Simulation summary

[GW (G0W0@r²SCAN)] Rb2NaRhF6 [Fm-3m]: calculated bandgap = 6.34 eV
[HSE06+D3] C5H4N2O3S2 [P-1], external pressure of 2 GPa: calculated bandgap = 3.01 eV
[RS-DDH] Cu2ZnHfS4 [P-42m]: calculated bandgap = 2.02 eV
[HSE06 hybrid DFT] double perovskite La2ZnRhO6: calculated bandgap = 1.46 eV
[HSE06 hybrid DFT] NaLi2Sb [Fm-3m]: calculated bandgap = 1.23 eV
[r²SCAN+U] Cu2CoMn3(PO4)6 [P1]: calculated bandgap = 0.56 eV
[r²SCAN+rVV10] FrHgSbTe3 [P2_1/m]: calculated bandgap = 1.07 eV
[HSE06 hybrid DFT] C30H24N10O2 [P-1]: calculated bandgap = 2.96 eV
[HSE12] Lu2BiAsO8 [C2], -2.4% biaxial strain in the (001) plane: calculated bandgap = 3.72 eV
[HSE06 hybrid DFT] TlMnAuS2 [Cmme]: calculated bandgap = 1.49 eV
[optB88-vdW] RbTlF2 [Amm2] (remark: doubtful: it relaxed to a cell whose proportions differ from the given one's by over 8%): calculated bandgap = 3.06 eV
[evGW0@r²SCAN] ordered Ga0.6Al0.4As0.2Sb0.8 [Imm2], [010] axis strained uniaxially by -1.5%: calculated bandgap = 1.21 eV